Calculated properties

Crystal & Symmetry & System & Method & Remark & Solution energy referenced to the solute chemical potential at saturation [eV] & Solute relaxation volume [Å³ per solute atom] \\
\hline
Cr3 N1 Nb3 & #227 & Mg at infinite dilution & DFT (r2SCAN) & it replaces Nb & 1.15 & -0.9 \\
Ge2 Mo1 & #62 & Sn at infinite dilution & DFT (r2SCAN) & it replaces Ge & 0.47 & 6.6 \\
L12 Pt3Ag & Pm-3m & dilute Bi solute & DFT (r2SCAN) & it replaces Ag & 0.53 & 8.0 \\
CuAl2-type Fe$_{2}$B & - & W at infinite dilution & DFT (r2SCAN) & it replaces Fe & 1.17 & 4.8 \\
N8 Nb1 Ti7 & #225 & Cu at infinite dilution & DFT (r2SCAN) & it replaces Nb & 1.22 & -2.3 \\